Calculated properties

With HSE06, we obtain for Sn4PbSe5(100) (C2/m) (12.2 Å film) (remark: doubtful: the cells may differ in a second way, such as a distortion that only some of them made, so their differences needn't come from the stated change) a calculated band gap of 1.22 eV.
Calculations on Ce3Al (P21/m) with r²SCAN yield a width of the hyperbolic frequency range of 0.00 eV and a mean interband ε″ (800–2500 nm) of 56.
Calculations on AlLiRb2F6 (P-3m1) with r²SCAN yield a m_e* of 0.53 m0.
Calculations on AlPt4Ni3 (I4/mmm) with r²SCAN yield a Ni 3d projected DOS at the Fermi level (states/eV per Ni atom) of 1.23, a Pt 5d projected DOS at the Fermi level (states/eV per Pt atom) of 0.45 and an Al 3p projected DOS at the Fermi level (states/eV per Al atom) of 0.16.
With HSEsol+SOC, we obtain for krypton difluoride (P4_2/mnm) (at 4 GPa) a calculated minimum vertical band gap of 4.807 eV.
With r²SCAN, we obtain for CuPt2Zr (I4/mmm) (on the lattice of TiPt2Cu) a lowest zone-centre optic mode frequency (negative when imaginary) of 143.9 1/cm.
Calculations on BiZn4Au3Ba2 (P-4m2) with r²SCAN yield an EFG V_zz (Ba) of 1.94 ×10²¹ V/m², a Ba quadrupolar asymmetry parameter η_Q of 0.07, an abs(C_Q) for Ba of 11.1 MHz, a Ba NQR frequency ν_NQR (highest line) of 5.54 MHz, an EFG V_zz (Bi) of -56.7 ×10²¹ V/m² and a Bi quadrupolar asymmetry parameter η_Q of 0.00.
Calculations on TaAcO4(010) (Cmc2_1) with r²SCAN yield a VBM depth below vacuum of 6.48 eV.
With r²SCAN, we obtain for pyrite-type manganese disulfide a m_e* of 2.80 m0.
With r²SCAN, we obtain for a neutral N interstitial in Sc4InGaN2 (P-6m2) (32-atom cell, from the pure elements) an energy of formation of -0.93 eV.
With r²SCAN, we obtain for In4BAs3Sb2 (Cm) (+2% biaxial strain in the (001) plane) a volume per atom of 28.1 Å³ per atom.
With r²SCAN, we obtain for D03 Fe3Co (Fm-3m) a Bader partial charge averaged over Fe sites of 0.09 e and a Bader partial charge averaged over Co sites of -0.26 e.
Calculations on CuCaTeF (P4/nmm) (-0.75% biaxial strain in the (001) plane) with r²SCAN yield a lowest zone-centre optic mode frequency (negative when imaginary) of 40.70 1/cm.
Calculations on GaIrSrO6 (P312) with PBEsol yield a volume per atom of 13.6 Å³ per atom.
Calculations on Ru3V (Pm-3m) with r2SCAN+SOC yield a density of states N(E) averaged over approximately E_F ± 0.2 eV of 1.119 states/eV per atom.
With r2SCAN+rVV10, we obtain for cubic CaS(100) with a rhombohedral CaSnO3(0001) overlayer a W_sep of 0.587 J/m^2, a shortest film–substrate distance of 2.47 Å and an interface dipole barrier of -1.68 eV.
Calculations on Hf3Ba2O8 (C2/m) with r2SCAN+U ΔSCF, scaled to measurement yield an estimated energy of the first Ce³⁺ 4f–5d absorption band of 3.86 eV.
Calculations on MnCa2O3 (Immm) with r2SCAN+U yield a r.m.s. amplitude of vibration of calcium parallel to the a axis at 298 K of 0.069 Å, a b-axis RMS displacement of Ca at 298 K of 0.070 Å, a √⟨u_c²⟩ of Ca at 298 K of 0.070 Å, a r.m.s. amplitude of vibration of manganese parallel to the a axis at 298 K of 0.085 Å, a b-axis RMS displacement of Mn at 298 K of 0.100 Å and a √⟨u_c²⟩ of Mn at 298 K of 0.079 Å.
With r²SCAN, we obtain for BiGa2Y (P4/mmm) a G of 30.3 GPa, a Young's modulus E of 78.3 GPa, a Poisson's ratio of 0.29, a theoretical density of 7.86 g/cc, a modulus of hydrostatic compression of 62.5 GPa and a universal elastic anisotropy (A_U) of 0.28.
With r²SCAN, we obtain for Pt2MgCa2Ge3 (Cm) a ratio of absorption cross-section to particle volume for a small sphere suspended in water at wavelengths of 400 to 700 nm of 18 μm²/μm³ and a ratio of absorption cross-section to particle volume for a small sphere suspended in water at wavelengths of 700 to 1350 nm of 6.8 μm²/μm³.
With r²SCAN, we obtain for La2NbO5 (P4/m) (remark: the magnetic order is undecided) a magnetic moment per atom of 0.03 μB/atom.
With r²SCAN, we obtain for a neutral vacant Co site (Va_{Co}) in Co2FeMn (P4/mmm) a vacancy-induced change in total magnetic moment of -1.75 μ_B.
Calculations on GaAg2BSSe3 (P1) (+2% biaxial strain in the (001) plane) with r²SCAN yield a lowest zone-centre optic mode frequency (negative when imaginary) of 31.46 1/cm, a mean high-frequency relative permittivity of 7.613 and a directionally averaged long-wavelength refractive index of 2.759.
With r²SCAN, we obtain for AuCNS (R3m) a m_h* (harmonic average over directions) of 0.611 m0.
With r²SCAN, we obtain for Ir4Mg2SrSi4 (I-42m) (remark: metallic, and in good metals electrons carry most of the heat) a K/G of 2.34, a longitudinal speed of sound of 5.23 km s⁻¹, a shear sound velocity of 2.73 km s⁻¹, a mean acoustic wave velocity of 3.05 km s⁻¹, a Debye temperature of 348 K and a minimal lattice thermal conductivity (k_min) of 0.87 W/m·K.
Calculations on BaWO3(SeO3) (P21/c) with r²SCAN yield a m_e* of 2.20 m0.
Calculations on InAg5F8 (I-4) with vdW-DF2 (remark: doubtful: the gap is so narrow that the bands may be inverted) yield a m_e* of 0.41 m0.
With r2SCAN+rVV10, we obtain for YLaSe3 (Pnma) a F_vib(50 K) of 24 meV/atom, a F_vib(100 K) of 19 meV/atom, a F_vib(200 K) of -4 meV/atom, a F_vib(298 K) of -39 meV/atom, a F_vib(600 K) of -189 meV/atom and a F_vib(1000 K) of -447 meV/atom.
With r²SCAN, we obtain for Cu3Bi (Pm-3m) a DOS(E_F) (with SOC) of 0.29 per eV per atom.
With r²SCAN, we obtain for Sc6SnSb2Se3 (C2/m) an ε″ (interband, 3 eV) of 9.8 and an ε″ (interband, 5 eV) of 7.5.
Calculations on a F dopant on a C site (F_{C}) in zinc blende silicon carbide (in the growth that favours it most) with r2SCAN with HSE06 band edges (remark: further charges may be stable) yield a formation energy E_f of the defect with charge +3 for a Fermi level at the top of the valence band of 0.48 eV, a formation energy E_f of the defect with charge +2 for a Fermi level at the top of the valence band of 1.64 eV, a formation energy E_f of the defect with charge +1 for a Fermi level at the top of the valence band of 3.27 eV and a formation energy E_f of the defect with charge 0 for a Fermi level at the top of the valence band of 5.46 eV.
With HSE06+SOC, we obtain for CuGePS (R3m) a Seebeck coefficient along a at zero doping and T = 300 K of -314 μV K⁻¹, a Seebeck coefficient along a at zero doping and T = 600 K of -202 μV K⁻¹, a Seebeck coefficient along a at zero doping and T = 900 K of -173 μV K⁻¹, an intrinsic c-axis thermopower at room temperature of -558 μV K⁻¹, an intrinsic c-axis thermopower at 600 K of -295 μV K⁻¹ and an intrinsic c-axis thermopower at 900 K of -200 μV K⁻¹.